Calculated properties

Compound, Space group, System, Theory, Computed band gap [eV], expt.
scandium titanium iron carbide ScTiFe2C, "P4/mmm, tetragonal", -, HSE03, 0.0, -
Na2PbGeBr6, "R3, rhombohedral", -, DFT-HSE06, 3.0, -
In3Al3As4P2, "Cm, monoclinic", pressurized to 0.5 GPa, GW (G0W0 from r2SCAN), 1.8, -
actinium niobium oxide AcNb3O9, "P212121, orthorhombic", -, DFT-HSE06, 3.6, -
BaGdCuFeO5, "P4mm, tetragonal", -, r2SCAN+U, 0.5, -
RbCsKCu3P2, R-3m, 2 + 2 superlattice, DFT-PBEsol, 1.3, -
Hf3Zr4SiO16, "P-42m, tetragonal", -, DFT-HSE06, 5.7, -
C40 TiSi2, "P6222, hexagonal", "(0001) surface plane, 10.9 Å thick film", DFT-PBEsol, 0.0, "bulk TiSi2 (face-centred orthorhombic, Fddd): band gap 0 eV (a metal, no gap)"